Calculated properties

crystal  space group  system  method  result
Li2CeSnS4  P2/m, #10  -  r2SCAN meta-GGA  volume magnetization μ_0M 0.052 T; spin polarization at E_F 66 %
Li2Ta2SeO3  P3m1, #156  -  DFT (PBEsol)  harmonic mean of the directional hole effective masses 0.748 m0
CsZn2(BO3)Cl2  R32, #155  -  r2SCAN meta-GGA  high-frequency dielectric constant 2.42; ionic dielectric constant 2.34; optical index n 1.56; Δn 0.002; sub-gap reflectivity R 0.047; high-frequency polarizability α_∞ 16.0 Å³ per formula unit
RbSnIO6  P6_322, #182  evaluated at temperature T = 600 K  r2SCAN meta-GGA  lattice thermal conductivity (k_L) 2.3 W/m·K; monoisotopic lattice thermal conductivity 2.3 W/m·K; polycrystalline lattice thermal conductivity (100 nm grain size) 1.9 W/m·K; thermal diffusivity of the lattice 1.0 mm²/s; constant-volume heat capacity 2.22 MJ/(m³ K); heat-capacity-weighted anharmonic linewidth (% of frequency) 3.0